Simulation summary

compound; symmetry; system; functional; result
MnIrTe; F-43m; -; r²SCAN; "density 10.67 g/cm³; cohesive energy 4.47 eV/atom; states at Fermi level 0.46 per eV per atom"
monoclinic CoPd₅Pb₂Bi₂Se₄; C2, #5; double counting: fixed, bands: pbesol, kelvin: 600; PBEsol+DMFT at 600 K with a fixed double counting; magnetic ions' share of the states at the poorer edge of the gap by DMFT, taken as 0 if there is no gap or a wide band sets it 0.00 %
CuAs2O4; P42/mbc; -; r²SCAN; "vibrational free energy (50 K) 63 meV/atom; vibrational free energy (100 K) 60 meV/atom; vibrational free energy (200 K) 48 meV/atom; vibrational free energy (298 K) 27 meV/atom; vibrational free energy (600 K) -71 meV/atom; vibrational free energy (1000 K) -256 meV/atom"
rhombohedral Na₃MnGa₃O₈; R3̄m, #166; -; r2SCAN+U; hole mass (in the ab plane) 1.8 m_e